Computed values

* CaRu₂Ga₃ in Cmcm, no. 63: PBEsol+DMFT γ_el 7.680 mJ/(mol K²)
* Ni2Ru3 in Immm: PBEsol+DMFT γ_el 24.110 mJ/(mol K²)
* Pt₅CuAg₂ in I4/mmm, no. 139: r2SCAN energy above the convex hull 53 meV/atom, cohesive energy 4.81 eV per atom, electronic DOS g(E_F) 0.79 per eV per atom, band value of the electronic specific heat coefficient 14.88 mJ/(mol K²), theoretical density 17.02 g/cc, formation enthalpy with spin-orbit coupling -0.042 eV per atom
* NiCuZnAl in Cmm2, no. 35: PBEsol+DMFT γ_el 3.276 mJ/(mol K²)